First-principles data

With GGA-PBEsol, we obtain for AgW5 in Cmmm a min. optical phonon freq. at Γ (imag. as negative) of 52.09 1/cm.
With PET-OMat-S (machine-learned potential), we obtain for Au2CdGeS3Se in Cm a min. optical phonon freq. at Γ (imag. as negative) of 32.95 1/cm.
Calculations on HfPtSr in P4/nmm with HSE yield a min. optical phonon freq. at Γ (imag. as negative) of 64.29 1/cm.
With r²SCAN, we obtain for La2MnRu3 in R-3m a min. optical phonon freq. at Γ (imag. as negative) of 62.24 1/cm.
With r²SCAN, we obtain for BiBr6CsMg in P312 a min. optical phonon freq. at Γ (imag. as negative) of 27.51 1/cm.
Calculations on GeSi4C5 in P3m1 with GGA-PBEsol yield a min. optical phonon freq. at Γ (imag. as negative) of 131.3 1/cm, a relative permittivity εr (electronic contribution, averaged over directions) of 7.303, an isotropic average of the lattice thermal conductivity tensor at 300 K of 213.7 W/(m·K), a phonon thermal conductivity perpendicular to the c-axis at 300 K of 264.2 W/(m·K), an orientation-averaged phonon thermal conductivity at 300 K for isotopically pure material of 277.4 W/(m·K) and an isotropically averaged refractive index n(λ → ∞) of 2.703.
Calculations on Ag2As2LaSr in P-3m1 with r²SCAN yield a min. optical phonon freq. at Γ (imag. as negative) of 73.41 1/cm.
With SevenNet-0+D3(BJ) (machine-learned potential), we obtain for AsGa6N5 in P31m a min. optical phonon freq. at Γ (imag. as negative) of 93.50 1/cm.
Calculations on AlRuW in P3_112 with GGA-PBEsol yield a min. optical phonon freq. at Γ (imag. as negative) of 74.92 1/cm.
With HSE, we obtain for InPdRhZn in F-43m a min. optical phonon freq. at Γ (imag. as negative) of 136.7 1/cm.
Calculations on Hg6S2Se5Zn in R3m with PET-MAD-S 1.6 (machine-learned potential) yield a min. optical phonon freq. at Γ (imag. as negative) of 13.98 1/cm.
With GGA-PBEsol, we obtain for ordered CdSnS0.5SeTe0.5 in Pmm2 a min. optical phonon freq. at Γ (imag. as negative) of -46.77 1/cm.
With r²SCAN, we obtain for ordered AlP0.2As0.8 in I-4m2 a min. optical phonon freq. at Γ (imag. as negative) of 78.92 1/cm, an isotropic average of the lattice thermal conductivity tensor at 300 K of 56.57 W/(m·K), a phonon thermal conductivity perpendicular to the c-axis at 300 K of 65.00 W/(m·K) and an orientation-averaged phonon thermal conductivity at 300 K for isotopically pure material of 56.57 W/(m·K).
Calculations on MgCdO2 in R3m with r²SCAN+D3(BJ) yield a min. optical phonon freq. at Γ (imag. as negative) of 85.25 1/cm.
Calculations on CaIr2Ti2 in I4/mmm with GGA-PBEsol yield a min. optical phonon freq. at Γ (imag. as negative) of 109.8 1/cm.
Calculations on IInO6Sr in P312 with HSE yield a min. optical phonon freq. at Γ (imag. as negative) of 106.8 1/cm.